First-principles data

We ran DFT (r2SCAN) on Hf2Mn [Fd-3m] and found that its unit cell volume (96 atoms) is 1830 Å³.
When Sr2CuAgP2 [P-6m2] is calculated with r2SCAN-L, the unit cell volume (Z = 1) is 133.0 Å³.
We ran DFT (r2SCAN) on ordered Ge0.375Sn0.375Si0.25 [Cm] and found that its unit cell volume (16 atoms) is 419.8 Å³.
We ran DFT (r2SCAN) on AgCuSn2 [P-3m1] and found that its unit cell volume is 83.54 Å³, its number of formula units Z is 1 and its volume per atom is 20.88 Å³.